When IrRh [I4₁/amd] is calculated with r²SCAN, the computed band gap is 0.00 eV. When GaN covered by a-Zr₀.₉Be₀.₁O₁.₉ is calculated with dielectric-dependent PBE0 (remark: a learned potential made the glass), the computed insulator gap is 5.605 eV. When ordered CsRb₁.₅K₀.₅TaO₄ [P1] is calculated with PBE0, the formation energy is -2.29 eV/atom. When Sb₂STe₂ [Cm] (at 3 GPa) is calculated with rev-vdW-DF2, the volume is 27.1 Å³/atom.